{"formula": "CuAl3As2Se2", "sg": "P-4m2", "case": "Mg(Al), site 2f at 0.5 0.5 0.25", "xc": "HSE06", "(0/-) CTL above the VBM [eV]": 0.14, "(0/-) CTL below the CBM [eV]": 1.89}
{"formula": "stannite Cu2ZnSiTe4", "sg": "I-42m", "case": "Te vacancy", "xc": "HSE06", "(0/-) CTL above the VBM [eV]": 0.92, "(0/-) CTL below the CBM [eV]": 0.22, "(-/2-) CTL above the VBM [eV]": 1.00, "(-/2-) CTL below the CBM [eV]": 0.14}
{"formula": "Sr2Bi2O2Se3", "sg": "C2/m", "case": "V(O)", "xc": "HSE06", "remark": "further charges may be stable", "(2+/0) CTL above the VBM [eV]": 0.81, "(2+/0) CTL below the CBM [eV]": 0.88}
{"formula": "Ca3AlP3", "sg": "Pnma", "case": "Co on Al's site", "xc": "r2SCAN with HSE06 band edges", "(2+/+) CTL above the VBM [eV]": 0.03, "(2+/+) CTL below the CBM [eV]": 1.53, "(+/0) CTL above the VBM [eV]": 0.19, "(+/0) CTL below the CBM [eV]": 1.37, "(0/-) CTL above the VBM [eV]": 0.58, "(0/-) CTL below the CBM [eV]": 0.98}
{"formula": "ScNbO4", "sg": "Pnc2", "case": "Mg on Sc's site", "xc": "HSE06", "remark": "further charges may be stable", "(2+/+) CTL above the VBM [eV]": 0.78, "(2+/+) CTL below the CBM [eV]": 4.14, "(+/-) CTL above the VBM [eV]": 1.06, "(+/-) CTL below the CBM [eV]": 3.85}
{"formula": "Zn4P6N12S", "sg": "I-43m", "case": "S(i)", "xc": "r2SCAN with HSE06 band edges", "(2+/+) CTL above the VBM [eV]": 0.36, "(2+/+) CTL below the CBM [eV]": 5.46, "(+/0) CTL above the VBM [eV]": 1.41, "(+/0) CTL below the CBM [eV]": 4.42, "(0/-) CTL above the VBM [eV]": 4.07, "(0/-) CTL below the CBM [eV]": 1.76}
{"formula": "cubic BAs", "sg": "F-43m", "case": "Si on B's site", "xc": "r2SCAN with HSE06 band edges", "remark": "further charges may be stable", "(+/0) CTL above the VBM [eV]": 1.79, "(+/0) CTL below the CBM [eV]": 0.04}
{"formula": "Ba2TeSe2", "sg": "I4/mmm", "case": "V(Se)", "xc": "r2SCAN+rVV10 with HSE06 band edges", "remark": "further charges may be stable", "(2+/0) CTL above the VBM [eV]": 0.16, "(2+/0) CTL below the CBM [eV]": 1.81}
{"formula": "Zn2TeS", "sg": "Cm", "case": "Te(Zn), site 2a at 0.23 0 0.75", "xc": "DD-RSH-CAM", "(-/2-) CTL above the VBM [eV]": 1.91, "(-/2-) CTL below the CBM [eV]": 0.63}
{"formula": "BiInSe3", "sg": "R3m", "case": "Fe(In)", "xc": "r2SCAN+rVV10 with HSE06 band edges", "(0/-) CTL above the VBM [eV]": 0.64, "(0/-) CTL below the CBM [eV]": 0.58}
{"formula": "a-Al–Hf–O (25 at.% Al, 12.5 at.% Hf and 62.5 at.% O)", "case": "H(O), mean over sites", "xc": "r2SCAN", "remark": "the same calculation in HSE06 failed its lab check; a learned potential made the glass", "(+/0) CTL above the VBM [eV]": 4.03, "(0/-) CTL above the VBM [eV]": 4.01, "(+/-) CTL above the VBM [eV]": 4.02}
{"formula": "Bi4Ti3O12", "sg": "Pc", "case": "O vacancy, site 2a at 0.57 0.46 0.67", "xc": "HSE06", "remark": "further charges may be stable", "(2+/0) CTL above the VBM [eV]": 3.00, "(2+/0) CTL below the CBM [eV]": 0.83}
{"formula": "Ca2AgBiS4", "sg": "Fmm2", "case": "interstitial H", "xc": "HSE06", "(+/0) CTL above the VBM [eV]": 1.31, "(+/0) CTL below the CBM [eV]": 0.00}
{"formula": "Ba6SnNb4O18", "sg": "R-3m", "case": "N(O), site 18h at 0.16 0.84 0.69", "xc": "DD-RSH-CAM", "remark": "further charges may be stable", "(2+/0) CTL above the VBM [eV]": 2.37, "(2+/0) CTL below the CBM [eV]": 3.48, "(0/-) CTL above the VBM [eV]": 2.53, "(0/-) CTL below the CBM [eV]": 3.33}
{"formula": "amorphous AlN", "case": "Si on Al's site, mean over sites", "xc": "HSE06", "remark": "this method failed its lab check in oxides; a learned potential made the glass", "(0/-) CTL above the VBM [eV]": 2.48, "(0/-) CTL below the CBM [eV]": 1.03, "(+/-) CTL above the VBM [eV]": 2.72, "(+/-) CTL below the CBM [eV]": 0.80}
{"formula": "beta-gallium oxide", "case": "nearest-neighbor In(Ga)–Ca(Ga) pair", "xc": "r2SCAN", "(0/-) CTL above the VBM [eV]": 0.19}
{"formula": "scheelite hafnium germanate", "case": "F(O)", "xc": "HSE06", "(+/-) CTL above the VBM [eV]": 4.66, "(+/-) CTL below the CBM [eV]": 1.59}
{"formula": "Pb5ZrTi4O15 (PZT 20/80)", "sg": "Cmm2", "case": "V(Ti), site 4e at 0 0.3 0.45", "xc": "HSE06", "remark": "further charges may be stable", "(+/0) CTL above the VBM [eV]": 0.35, "(+/0) CTL below the CBM [eV]": 2.85, "(0/-) CTL above the VBM [eV]": 0.68, "(0/-) CTL below the CBM [eV]": 2.52, "(-/4-) CTL above the VBM [eV]": 0.74, "(-/4-) CTL below the CBM [eV]": 2.47}
{"formula": "BiZn2VO6", "sg": "P-1", "case": "v(Bi)", "xc": "r2SCAN with HSE06 band edges", "(+/0) CTL above the VBM [eV]": 1.40, "(+/0) CTL below the CBM [eV]": 2.64, "(2-/3-) CTL above the VBM [eV]": 2.05, "(2-/3-) CTL below the CBM [eV]": 1.99}
{"formula": "c-silicon", "case": "nearest-neighbor B(Si)–Au(Si) pair", "xc": "r2SCAN", "remark": "at or just beyond a band edge in HSE06", "(2+/+) CTL above the VBM [eV]": -0.18}
{"formula": "Ba4Ga2O7", "sg": "P21/c", "case": "V(Ba), site 4e at 0.25 0.55 0.79", "xc": "HSE06", "(2+/+) CTL above the VBM [eV]": 0.35, "(2+/+) CTL below the CBM [eV]": 4.69}
{"formula": "BaTi4O9 (barium tetratitanate)", "sg": "Pmmn", "case": "F(O), site 4e at 0.25 0.6 0.94", "xc": "r2SCAN with HSE06 band edges", "remark": "further charges may be stable", "(+/0) CTL above the VBM [eV]": 3.78, "(+/0) CTL below the CBM [eV]": 0.65}
{"formula": "WN2 (tungsten dinitride)", "sg": "Fd-3m", "case": "O(N)", "xc": "DD-RSH-CAM", "remark": "further charges may be stable", "(+/0) CTL above the VBM [eV]": 1.81, "(+/0) CTL below the CBM [eV]": 0.00}
{"formula": "3R-MoS2", "sg": "R3m", "case": "F on S's site, site 3a at 0 0 0.42", "xc": "r2SCAN+rVV10 with HSE06 band edges", "(+/0) CTL above the VBM [eV]": 0.69, "(+/0) CTL below the CBM [eV]": 0.73, "(0/-) CTL above the VBM [eV]": 1.34, "(0/-) CTL below the CBM [eV]": 0.08}